DFT (r2SCAN) gives antimony dioxide (Pnna) a number of electrons in occupied 5s states per Sb atom of 1.1, a normalized first moment of the occupied Sb 5s projected density of states about the VBM of -6.79 eV, a number of electrons in occupied 5p states per Sb atom of 1.2, a normalized first moment of the occupied Sb 5p projected density of states about the VBM of -4.56 eV, a number of electrons in occupied 2p states per O atom of 5.1 and a normalized first moment of the occupied O 2p projected density of states about the VBM of -3.16 eV.
DFT (r2SCAN) predicts that PbLi3KO4 (P-1) has an elastic modulus c24 of 3.1 GPa, an elastic modulus c25 of -0.8 GPa, an elastic modulus c26 of -2.4 GPa, an elastic modulus c34 of 1.8 GPa, an elastic modulus c35 of -14.0 GPa and an elastic modulus c36 of -4.8 GPa.